Simulation summary

## scandium indium gallium nitride ScInGaN3 (space group P3m1, no. 156)
MVS results
mean electron effective mass: 0.51 electron masses

## sodium lithium cobalt hydride Na2LiCoH6 (space group P-3m1, no. 164)
TM results
mean electron effective mass: 0.73 electron masses

## chalcopyrite AgAlS2
r2SCAN results
mean electron effective mass: 0.25 electron masses

## indium chromium telluride InCr3Te3 (space group P6_3/m, no. 176)
r2SCAN results
mean electron effective mass: 0.49 electron masses

## ScGe2TaO8 (space group I-4m2)
PBEsol results
mean electron effective mass: 1.25 electron masses

## CeHO (space group R-3m, no. 166)
r2SCAN results
mean electron effective mass: 4.20 electron masses

## In4Al2AsP5 (space group P3m1)
TASK results
mean electron effective mass: 0.16 electron masses

## LiHI (space group Immm)
r2SCAN+rVV10 results
mean electron effective mass: 0.62 electron masses

## Ba2AuP (space group R3m)
PBEsol results
mean electron effective mass: 0.39 electron masses

## C15H14Br2N2O3 (space group P-1, no. 2)
r2SCAN+rVV10 results
mean electron effective mass: 4.80 electron masses

## barium niobium oxide Ba2Nb15O32 (space group R-3, no. 148)
HSE06 results
mean electron effective mass: 1.70 electron masses

## LaYGeCl2 (space group P3m1, no. 156)
r2SCAN+rVV10 results
mean electron effective mass: 0.39 electron masses

## ScSbSeTe2 (space group C2/m)
r2SCAN+D3(BJ) results
mean electron effective mass: 0.55 electron masses

## barium zinc tungsten oxide Ba2ZnWO6 (space group Fm-3m, no. 225)
HSE06 with spin-orbit coupling where it matters, over all directions results
mean electron effective mass: 1.63 electron masses

## BaTeO3 (space group Pnma)
r2SCAN results
mean electron effective mass: 1.70 electron masses

## C12H6N4 (space group P-1, no. 2)
r2SCAN+rVV10 results
mean electron effective mass: 3.70 electron masses